We ran r2SCAN meta-GGA on Ti₃NiGa₂C (titanium nickel gallium carbide) (No. 227) and found that its colour CIELAB (L*) is 75, its colour CIELAB (a*) is 3, its colour CIELAB (b*) is 4 and its colour CIELAB (C*) is 5. We ran r2SCAN meta-GGA on Pd₇P₂Te (No. 139) and found that its colour CIELAB (L*) is 74, its colour CIELAB (a*) is 2, its colour CIELAB (b*) is 1 and its colour CIELAB (C*) is 2. When the Li-Au compound Li₃Au₅ (No. 65) is calculated with r2SCAN meta-GGA, the colour CIELAB (L*) is 87, the colour CIELAB (a*) is 3, the colour CIELAB (b*) is 10 and the colour CIELAB (C*) is 11. When Ba₂MgFeO₆ (barium magnesium iron oxide) (No. 225) is calculated with r2SCAN+U, the colour CIELAB (L*) is 64, the colour CIELAB (a*) is -9, the colour CIELAB (b*) is 4 and the colour CIELAB (C*) is 10. When the Fe-Rh-Pd compound Fe₆RhPd (No. 65) is calculated with r2SCAN meta-GGA, the colour CIELAB (L*) is 80, the colour CIELAB (a*) is 2, the colour CIELAB (b*) is 4 and the colour CIELAB (C*) is 4. We ran r2SCAN+rVV10 on germanium monotelluride (GeTe) (No. 156) and found that its colour CIELAB (L*) is 68, its colour CIELAB (a*) is 1, its colour CIELAB (b*) is -6 and its colour CIELAB (C*) is 6.